* Ca-Mg-Au compound CaMg5Au6 (space group P2/m): r²SCAN Ca-site Vzz 0.65 ×10²¹ V/m², calcium electric field gradient (EFG) asymmetry parameter 0.60, magnitude of CQ(Ca) 0.638 MHz, highest nuclear quadrupole resonance frequency of calcium 0.132 MHz
* magnesium iridium chloride MgIrCl6 (space group C2): r2SCAN+rVV10 Mg-site Vzz 0.29 ×10²¹ V/m², magnesium electric field gradient (EFG) asymmetry parameter 0.39, magnitude of CQ(Mg) 1.39 MHz, highest nuclear quadrupole resonance frequency of magnesium 0.405 MHz
* CrGeAsO (space group Pmc21): r²SCAN Cr-site Vzz -2.68 ×10²¹ V/m², chromium electric field gradient (EFG) asymmetry parameter 0.25, magnitude of CQ(Cr) 9.71 MHz, highest nuclear quadrupole resonance frequency of chromium 4.91 MHz, Ge-site Vzz 6.50 ×10²¹ V/m², germanium electric field gradient (EFG) asymmetry parameter 0.76
* LaTiSi2O7 (space group C2): r2SCAN+U La-site Vzz -22.9 ×10²¹ V/m², lanthanum electric field gradient (EFG) asymmetry parameter 0.94, magnitude of CQ(La) 114 MHz, highest nuclear quadrupole resonance frequency of lanthanum 22.1 MHz, Ti-site Vzz 3.49 ×10²¹ V/m², titanium electric field gradient (EFG) asymmetry parameter 0.14
* Hf2NiIr (space group P21/m): r²SCAN Ni-site Vzz 3.14 ×10²¹ V/m², nickel electric field gradient (EFG) asymmetry parameter 0.18, magnitude of CQ(Ni) 12.3 MHz, highest nuclear quadrupole resonance frequency of nickel 6.19 MHz
* RbTlSiTeSe2 (space group C2/m): r2SCAN+rVV10 Rb-site Vzz 2.31 ×10²¹ V/m², rubidium electric field gradient (EFG) asymmetry parameter 0.93, magnitude of CQ(Rb) 7.45 MHz, highest nuclear quadrupole resonance frequency of rubidium 4.23 MHz, Tl-site Vzz 15.3 ×10²¹ V/m², thallium electric field gradient (EFG) asymmetry parameter 0.99
* CaRu2GeP (space group I4mm): r²SCAN P-site Vzz 4.29 ×10²¹ V/m², phosphorus electric field gradient (EFG) asymmetry parameter 0.00
* rubidium gold bromide RbAuBr2 (space group R-3m): r2SCAN+rVV10 Rb-site Vzz 3.03 ×10²¹ V/m², rubidium electric field gradient (EFG) asymmetry parameter 0.00, magnitude of CQ(Rb) 9.78 MHz, highest nuclear quadrupole resonance frequency of rubidium 4.89 MHz, Br-site Vzz 35.1 ×10²¹ V/m², bromine electric field gradient (EFG) asymmetry parameter 0.00
* zirconium indium bismuth nitride Zr4InBiN2 (space group P-6m2): r²SCAN In-site Vzz -26.7 ×10²¹ V/m², indium electric field gradient (EFG) asymmetry parameter 0.00, magnitude of CQ(In) 499 MHz, highest nuclear quadrupole resonance frequency of indium 83.1 MHz, Bi-site Vzz -38.3 ×10²¹ V/m², bismuth electric field gradient (EFG) asymmetry parameter 0.00
* CsWAsO6 (space group Ima2): r²SCAN As-site Vzz -3.78 ×10²¹ V/m², arsenic electric field gradient (EFG) asymmetry parameter 0.31, magnitude of CQ(As) 28.4 MHz, highest nuclear quadrupole resonance frequency of arsenic 14.4 MHz
* La-Rh-Ag compound La2Rh2Ag (space group P4/mbm): r²SCAN Ag-site Vzz 13.6 ×10²¹ V/m², silver electric field gradient (EFG) asymmetry parameter 0.00
* TlSc2PuO8 (space group Cmmm): r²SCAN Tl-site Vzz -41.8 ×10²¹ V/m², thallium electric field gradient (EFG) asymmetry parameter 0.54, Sc-site Vzz 2.82 ×10²¹ V/m², scandium electric field gradient (EFG) asymmetry parameter 0.79, magnitude of CQ(Sc) 15.0 MHz, highest nuclear quadrupole resonance frequency of scandium 3.00 MHz
* barium cobalt tantalum oxide Ba2CoTaO6 (space group I4/mmm): r2SCAN+U Ba-site Vzz -1.07 ×10²¹ V/m², barium electric field gradient (EFG) asymmetry parameter 0.00, magnitude of CQ(Ba) 6.12 MHz, highest nuclear quadrupole resonance frequency of barium 3.06 MHz, Co-site Vzz 11.9 ×10²¹ V/m², cobalt electric field gradient (EFG) asymmetry parameter 0.00
* barium calcium indium nitride BaCaInN (space group Cmcm): r2SCAN+rVV10 Ba-site Vzz 11.2 ×10²¹ V/m², barium electric field gradient (EFG) asymmetry parameter 1, magnitude of CQ(Ba) 63.9 MHz, highest nuclear quadrupole resonance frequency of barium 36.8 MHz, Ca-site Vzz -3.84 ×10²¹ V/m², calcium electric field gradient (EFG) asymmetry parameter 0.83
* NbTeI3 (space group P2/c): r2SCAN+rVV10 Nb-site Vzz -11.6 ×10²¹ V/m², niobium electric field gradient (EFG) asymmetry parameter 0.25, magnitude of CQ(Nb) 90.1 MHz, highest nuclear quadrupole resonance frequency of niobium 14.9 MHz, Te-site Vzz 47.1 ×10²¹ V/m², tellurium electric field gradient (EFG) asymmetry parameter 0.30
* francium rhenium fluoride FrReF6 (space group R-3m): r²SCAN Fr-site Vzz 9.26 ×10²¹ V/m², francium electric field gradient (EFG) asymmetry parameter 0.44, Re-site Vzz -30.4 ×10²¹ V/m², rhenium electric field gradient (EFG) asymmetry parameter 0.96, magnitude of CQ(Re) 1425 MHz, highest nuclear quadrupole resonance frequency of rhenium 380 MHz
* rhodium bismuth arsenide Rh3Bi2As2 (space group P21/c): r²SCAN Bi-site Vzz 42.9 ×10²¹ V/m², bismuth electric field gradient (EFG) asymmetry parameter 0.39, magnitude of CQ(Bi) 438 MHz, highest nuclear quadrupole resonance frequency of bismuth 72.0 MHz, As-site Vzz 14.8 ×10²¹ V/m², arsenic electric field gradient (EFG) asymmetry parameter 0.51
* Y3AgGeS7 (space group P63): r²SCAN Ag-site Vzz 16.8 ×10²¹ V/m², silver electric field gradient (EFG) asymmetry parameter 0.00, Y-site Vzz -4.95 ×10²¹ V/m², yttrium electric field gradient (EFG) asymmetry parameter 0.35, Ge-site Vzz -2.53 ×10²¹ V/m², germanium electric field gradient (EFG) asymmetry parameter 0.00
* Tl3AcBi2Te6 (space group C2/m): r2SCAN+rVV10 Bi-site Vzz -5.27 ×10²¹ V/m², bismuth electric field gradient (EFG) asymmetry parameter 0.45, magnitude of CQ(Bi) 53.8 MHz, highest nuclear quadrupole resonance frequency of bismuth 8.81 MHz, Ac-site Vzz 6.37 ×10²¹ V/m², actinium electric field gradient (EFG) asymmetry parameter 0.55
* plutonium osmium silicide PuOs2Si2 (space group I4/mmm): r²SCAN Si-site Vzz 1.94 ×10²¹ V/m², silicon electric field gradient (EFG) asymmetry parameter 0.00
* La-Ag-Sn compound La2AgSn (space group P4/mmm): r²SCAN Sn-site Vzz -2.31 ×10²¹ V/m², tin electric field gradient (EFG) asymmetry parameter 0.00
* TaFeRh2 (space group P4/mmm): r²SCAN Rh-site Vzz 4.94 ×10²¹ V/m², rhodium electric field gradient (EFG) asymmetry parameter 0.95
* Hf-Ni-Pd-Al compound Hf2NiPd3Al2 (space group P3m1): r²SCAN Ni-site Vzz -2.37 ×10²¹ V/m², nickel electric field gradient (EFG) asymmetry parameter 0.00, magnitude of CQ(Ni) 9.28 MHz, highest nuclear quadrupole resonance frequency of nickel 4.64 MHz
* Y6InGe2Se3 (space group C2/m): r2SCAN+rVV10 In-site Vzz -19.8 ×10²¹ V/m², indium electric field gradient (EFG) asymmetry parameter 0.08, magnitude of CQ(In) 369 MHz, highest nuclear quadrupole resonance frequency of indium 61.4 MHz, Ge-site Vzz 3.41 ×10²¹ V/m², germanium electric field gradient (EFG) asymmetry parameter 0.15
* lithium cadmium oxide Li2CdO2 (space group P-3m1): r²SCAN O-site Vzz 0.66 ×10²¹ V/m², oxygen electric field gradient (EFG) asymmetry parameter 0.00, magnitude of CQ(O) 0.407 MHz, highest nuclear quadrupole resonance frequency of oxygen 0.122 MHz
* Ca-Mg-Ga compound CaMg3Ga4 (space group P4/mmm): r²SCAN Ca-site Vzz -0.95 ×10²¹ V/m², calcium electric field gradient (EFG) asymmetry parameter 0.00, magnitude of CQ(Ca) 0.934 MHz, highest nuclear quadrupole resonance frequency of calcium 0.200 MHz, Ga-site Vzz 1.53 ×10²¹ V/m², gallium electric field gradient (EFG) asymmetry parameter 0.80
* titanium tantalum selenide TiTaSe4 (space group P2/m): r2SCAN+rVV10 Ti-site Vzz -3.13 ×10²¹ V/m², titanium electric field gradient (EFG) asymmetry parameter 0.24, magnitude of CQ(Ti) 18.7 MHz, highest nuclear quadrupole resonance frequency of titanium 3.98 MHz, Ta-site Vzz -15.4 ×10²¹ V/m², tantalum electric field gradient (EFG) asymmetry parameter 0.26
* 2H-MoSe2: r2SCAN+rVV10 Mo-site Vzz -7.15 ×10²¹ V/m², molybdenum electric field gradient (EFG) asymmetry parameter 0.00, magnitude of CQ(Mo) 3.80 MHz, highest nuclear quadrupole resonance frequency of molybdenum 1.14 MHz, Se-site Vzz -10.5 ×10²¹ V/m², selenium electric field gradient (EFG) asymmetry parameter 0.00
* yttrium manganese scandium sulfide Y2MnScS6 (space group P21/c): r²SCAN Y-site Vzz -6.29 ×10²¹ V/m², yttrium electric field gradient (EFG) asymmetry parameter 0.42, Mn-site Vzz -2.45 ×10²¹ V/m², manganese electric field gradient (EFG) asymmetry parameter 0.42, magnitude of CQ(Mn) 19.6 MHz, highest nuclear quadrupole resonance frequency of manganese 5.69 MHz
* NiCo3Se8 (space group C2/m): r2SCAN+rVV10 Ni-site Vzz 1.35 ×10²¹ V/m², nickel electric field gradient (EFG) asymmetry parameter 0.30, magnitude of CQ(Ni) 5.29 MHz, highest nuclear quadrupole resonance frequency of nickel 2.69 MHz
* Cs2ThBr4Cl2 (space group C2/m): r2SCAN+rVV10 Cs-site Vzz -1.48 ×10²¹ V/m², cesium electric field gradient (EFG) asymmetry parameter 0.63, magnitude of CQ(Cs) 0.123 MHz, highest nuclear quadrupole resonance frequency of cesium 0.025 MHz, Th-site Vzz -15.0 ×10²¹ V/m², thorium electric field gradient (EFG) asymmetry parameter 0.41
* SrYScTe4 (space group P2/m): r2SCAN+rVV10 Sr-site Vzz -1.71 ×10²¹ V/m², strontium electric field gradient (EFG) asymmetry parameter 0.68, magnitude of CQ(Sr) 12.6 MHz, highest nuclear quadrupole resonance frequency of strontium 2.02 MHz, Y-site Vzz 1.40 ×10²¹ V/m², yttrium electric field gradient (EFG) asymmetry parameter 0.40